Simulation summary

r2SCAN+rVV10 predicts that Cd2TeSe (space group R3m) has a vibrational entropy S_vib at T = 50 K of 40.4 J/(mol K), a vibrational entropy S_vib at T = 100 K of 85.2 J/(mol K), a vibrational entropy S_vib at T = 200 K of 145.6 J/(mol K), a vibrational entropy S_vib at T = 298 K of 184.0 J/(mol K), a vibrational entropy S_vib at T = 600 K of 252.4 J/(mol K) and a vibrational entropy S_vib at T = 1000 K of 303.2 J/(mol K).
r2SCAN+rVV10 gives InS (space group R3m) a vibrational entropy S_vib at T = 50 K of 10.6 J/(mol K), a vibrational entropy S_vib at T = 100 K of 26.2 J/(mol K), a vibrational entropy S_vib at T = 200 K of 51.2 J/(mol K), a vibrational entropy S_vib at T = 298 K of 68.8 J/(mol K), a vibrational entropy S_vib at T = 600 K of 102.2 J/(mol K) and a vibrational entropy S_vib at T = 1000 K of 127.4 J/(mol K). Measurements on InS (Pnnm) find a standard entropy of 67 J/(mol K) (298.15 K).
r²SCAN gives Li5TcO6 (space group C2/m) a vibrational entropy S_vib at T = 50 K of 5 J/(mol K), a vibrational entropy S_vib at T = 100 K of 26 J/(mol K), a vibrational entropy S_vib at T = 200 K of 104 J/(mol K), a vibrational entropy S_vib at T = 298 K of 182 J/(mol K), a vibrational entropy S_vib at T = 600 K of 359 J/(mol K) and a vibrational entropy S_vib at T = 1000 K of 504 J/(mol K).
r2SCAN+rVV10 gives HgAs2 (space group P-3m1) a vibrational entropy S_vib at T = 50 K of 52.8 J/(mol K), a vibrational entropy S_vib at T = 100 K of 86.4 J/(mol K), a vibrational entropy S_vib at T = 200 K of 130.2 J/(mol K), a vibrational entropy S_vib at T = 298 K of 158.4 J/(mol K), a vibrational entropy S_vib at T = 600 K of 209.4 J/(mol K) and a vibrational entropy S_vib at T = 1000 K of 247.5 J/(mol K).
r²SCAN gives Sr7CaPt2O12 (space group R32) a vibrational entropy S_vib at T = 50 K of 35 J/(mol K), a vibrational entropy S_vib at T = 100 K of 139 J/(mol K), a vibrational entropy S_vib at T = 200 K of 348 J/(mol K), a vibrational entropy S_vib at T = 298 K of 517 J/(mol K), a vibrational entropy S_vib at T = 600 K of 862 J/(mol K) and a vibrational entropy S_vib at T = 1000 K of 1135 J/(mol K).
r2SCAN+U gives Sr4CoMn2O9 (space group P1) a vibrational entropy S_vib at T = 50 K of 26 J/(mol K), a vibrational entropy S_vib at T = 100 K of 96 J/(mol K), a vibrational entropy S_vib at T = 200 K of 238 J/(mol K), a vibrational entropy S_vib at T = 298 K of 355 J/(mol K), a vibrational entropy S_vib at T = 600 K of 602 J/(mol K) and a vibrational entropy S_vib at T = 1000 K of 797 J/(mol K).
r2SCAN+rVV10 gives Na3Ca3AlSb4 (space group P63mc) a vibrational entropy S_vib at T = 50 K of 62 J/(mol K), a vibrational entropy S_vib at T = 100 K of 169 J/(mol K), a vibrational entropy S_vib at T = 200 K of 326 J/(mol K), a vibrational entropy S_vib at T = 298 K of 428 J/(mol K), a vibrational entropy S_vib at T = 600 K of 615 J/(mol K) and a vibrational entropy S_vib at T = 1000 K of 755 J/(mol K).
r²SCAN gives Ag2SeO3 (space group P21/c) a vibrational entropy S_vib at T = 50 K of 40.8 J/(mol K), a vibrational entropy S_vib at T = 100 K of 88.2 J/(mol K), a vibrational entropy S_vib at T = 200 K of 155.4 J/(mol K), a vibrational entropy S_vib at T = 298 K of 202.8 J/(mol K), a vibrational entropy S_vib at T = 600 K of 297.0 J/(mol K) and a vibrational entropy S_vib at T = 1000 K of 370.8 J/(mol K). Experimentally, it has a standard entropy of 55 cal/(mol K) (298 K).
r2SCAN+rVV10 predicts that In2(N2H6)F8·2H2O (space group P-1) has a vibrational entropy S_vib at T = 50 K of 34 J/(mol K), a vibrational entropy S_vib at T = 100 K of 106 J/(mol K), a vibrational entropy S_vib at T = 200 K of 250 J/(mol K), a vibrational entropy S_vib at T = 298 K of 367 J/(mol K), a vibrational entropy S_vib at T = 600 K of 629 J/(mol K) and a vibrational entropy S_vib at T = 1000 K of 864 J/(mol K).
r²SCAN gives BaSrRhO3 (space group C2/m) a vibrational entropy S_vib at T = 50 K of 13.2 J/(mol K), a vibrational entropy S_vib at T = 100 K of 48.6 J/(mol K), a vibrational entropy S_vib at T = 200 K of 113.4 J/(mol K), a vibrational entropy S_vib at T = 298 K of 162.0 J/(mol K), a vibrational entropy S_vib at T = 600 K of 259.2 J/(mol K) and a vibrational entropy S_vib at T = 1000 K of 333.6 J/(mol K).
r²SCAN gives SnP2O7 (space group P-1) a vibrational entropy S_vib at T = 50 K of 10 J/(mol K), a vibrational entropy S_vib at T = 100 K of 38 J/(mol K), a vibrational entropy S_vib at T = 200 K of 99 J/(mol K), a vibrational entropy S_vib at T = 298 K of 154 J/(mol K), a vibrational entropy S_vib at T = 600 K of 284 J/(mol K) and a vibrational entropy S_vib at T = 1000 K of 398 J/(mol K).
r²SCAN gives LaRhP (space group I41md) a vibrational entropy S_vib at T = 50 K of 13.5 J/(mol K), a vibrational entropy S_vib at T = 100 K of 40.5 J/(mol K), a vibrational entropy S_vib at T = 200 K of 81.6 J/(mol K), a vibrational entropy S_vib at T = 298 K of 108.9 J/(mol K), a vibrational entropy S_vib at T = 600 K of 159.3 J/(mol K) and a vibrational entropy S_vib at T = 1000 K of 197.4 J/(mol K).
r²SCAN gives Sr2Zn2As3 (space group C2/m) a vibrational entropy S_vib at T = 50 K of 32.2 J/(mol K), a vibrational entropy S_vib at T = 100 K of 100.8 J/(mol K), a vibrational entropy S_vib at T = 200 K of 203.0 J/(mol K), a vibrational entropy S_vib at T = 298 K of 268.8 J/(mol K), a vibrational entropy S_vib at T = 600 K of 388.5 J/(mol K) and a vibrational entropy S_vib at T = 1000 K of 477.4 J/(mol K).
r²SCAN predicts that SrHBr (space group P4/nmm) has a vibrational entropy S_vib at T = 50 K of 13.5 J/(mol K), a vibrational entropy S_vib at T = 100 K of 37.5 J/(mol K), a vibrational entropy S_vib at T = 200 K of 69.0 J/(mol K), a vibrational entropy S_vib at T = 298 K of 90.0 J/(mol K), a vibrational entropy S_vib at T = 600 K of 133.5 J/(mol K) and a vibrational entropy S_vib at T = 1000 K of 169.2 J/(mol K).
r2SCAN+rVV10 gives (C6H8N4)I2 (space group C2/m) a vibrational entropy S_vib at T = 50 K of 52 J/(mol K), a vibrational entropy S_vib at T = 100 K of 116 J/(mol K), a vibrational entropy S_vib at T = 200 K of 204 J/(mol K), a vibrational entropy S_vib at T = 298 K of 274 J/(mol K), a vibrational entropy S_vib at T = 600 K of 456 J/(mol K) and a vibrational entropy S_vib at T = 1000 K of 638 J/(mol K).
r²SCAN gives CaAg2V4O12 (space group P4/nbm) a vibrational entropy S_vib at T = 50 K of 42 J/(mol K), a vibrational entropy S_vib at T = 100 K of 129 J/(mol K), a vibrational entropy S_vib at T = 200 K of 294 J/(mol K), a vibrational entropy S_vib at T = 298 K of 426 J/(mol K), a vibrational entropy S_vib at T = 600 K of 705 J/(mol K) and a vibrational entropy S_vib at T = 1000 K of 933 J/(mol K).
r²SCAN gives NbIr3 (space group Pm-3m) a vibrational entropy S_vib at T = 50 K of 9.2 J/(mol K), a vibrational entropy S_vib at T = 100 K of 41.6 J/(mol K), a vibrational entropy S_vib at T = 200 K of 97.2 J/(mol K), a vibrational entropy S_vib at T = 298 K of 134.0 J/(mol K), a vibrational entropy S_vib at T = 600 K of 202.0 J/(mol K) and a vibrational entropy S_vib at T = 1000 K of 252.4 J/(mol K).
r²SCAN predicts that Rb2CuV2O4(PO4)2 (space group P21/c) has a vibrational entropy S_vib at T = 50 K of 51 J/(mol K), a vibrational entropy S_vib at T = 100 K of 137 J/(mol K), a vibrational entropy S_vib at T = 200 K of 287 J/(mol K), a vibrational entropy S_vib at T = 298 K of 407 J/(mol K), a vibrational entropy S_vib at T = 600 K of 671 J/(mol K) and a vibrational entropy S_vib at T = 1000 K of 895 J/(mol K).
r2SCAN+rVV10 gives BaAgBi (space group P63/mmc) a vibrational entropy S_vib at T = 50 K of 35.1 J/(mol K), a vibrational entropy S_vib at T = 100 K of 76.2 J/(mol K), a vibrational entropy S_vib at T = 200 K of 124.8 J/(mol K), a vibrational entropy S_vib at T = 298 K of 154.2 J/(mol K), a vibrational entropy S_vib at T = 600 K of 206.1 J/(mol K) and a vibrational entropy S_vib at T = 1000 K of 244.2 J/(mol K).
r2SCAN+rVV10 gives C6H6Br3N (space group P21/m) a vibrational entropy S_vib at T = 50 K of 48 J/(mol K), a vibrational entropy S_vib at T = 100 K of 101 J/(mol K), a vibrational entropy S_vib at T = 200 K of 182 J/(mol K), a vibrational entropy S_vib at T = 298 K of 246 J/(mol K), a vibrational entropy S_vib at T = 600 K of 400 J/(mol K) and a vibrational entropy S_vib at T = 1000 K of 549 J/(mol K).
r2SCAN+rVV10 predicts that K2S2 (space group P-62m) has a vibrational entropy S_vib at T = 50 K of 18.0 J/(mol K), a vibrational entropy S_vib at T = 100 K of 55.2 J/(mol K), a vibrational entropy S_vib at T = 200 K of 110.8 J/(mol K), a vibrational entropy S_vib at T = 298 K of 147.2 J/(mol K), a vibrational entropy S_vib at T = 600 K of 214.4 J/(mol K) and a vibrational entropy S_vib at T = 1000 K of 265.2 J/(mol K).
r²SCAN gives NaEuAsS4 (space group Ama2) a vibrational entropy S_vib at T = 50 K of 34.3 J/(mol K), a vibrational entropy S_vib at T = 100 K of 88.9 J/(mol K), a vibrational entropy S_vib at T = 200 K of 176.4 J/(mol K), a vibrational entropy S_vib at T = 298 K of 238.0 J/(mol K), a vibrational entropy S_vib at T = 600 K of 354.9 J/(mol K) and a vibrational entropy S_vib at T = 1000 K of 443.1 J/(mol K).
r2SCAN+U predicts that delafossite CoPdO2 (space group R-3m) has a vibrational entropy S_vib at T = 50 K of 2.8 J/(mol K), a vibrational entropy S_vib at T = 100 K of 13.2 J/(mol K), a vibrational entropy S_vib at T = 200 K of 38.8 J/(mol K), a vibrational entropy S_vib at T = 298 K of 62.8 J/(mol K), a vibrational entropy S_vib at T = 600 K of 119.6 J/(mol K) and a vibrational entropy S_vib at T = 1000 K of 167.2 J/(mol K).
r2SCAN+rVV10 gives Sc4Bi3Te (space group Cmmm) a vibrational entropy S_vib at T = 50 K of 47.2 J/(mol K), a vibrational entropy S_vib at T = 100 K of 126.4 J/(mol K), a vibrational entropy S_vib at T = 200 K of 242.4 J/(mol K), a vibrational entropy S_vib at T = 298 K of 317.6 J/(mol K), a vibrational entropy S_vib at T = 600 K of 454.4 J/(mol K) and a vibrational entropy S_vib at T = 1000 K of 555.2 J/(mol K).